formula & space group & system & functional & result \\
\hline
Hg11Ca9O20 & P-1, No. 2 & gap: HSE06, wavelength: 589, thickness: 500 & r2SCAN with independent particles and HSE06's gap, at 589 nm & refractive index at 589 nm, if that lies below the direct gap 1.85; birefringence at 589 nm, if that lies below the direct gap 0.150 \\
Li4GeRuO6 & C2 & - & r²SCAN & effective density of valence states at 300 K 1.7e+20 per cm³; distance to the next valence band of its spin 2.32 eV; distance to the valence top of the other spin 0.67 eV \\
Pb2Sr3Ba3SbGe3 & C2, No. 5 & +1% isotropic strain within the (010) plane & SevenNet-l3i5 (machine-learned potential) & energy relative to the unstrained cell 0.960 meV/atom; mean in-plane stress, positive in tension 0.423 GPa \\
PbSnTeSe & Pmm2 & -1% uniaxial strain along [100] & MS-B86bl & energy relative to the unstrained cell 0.561 meV/atom; uniaxial stress, positive in tension -0.514 GPa \\